First-principles data

- cobalt boride Co₅B₂ (Cmmm, no. 65): GGA-PBEsol compression modulus 259 GPa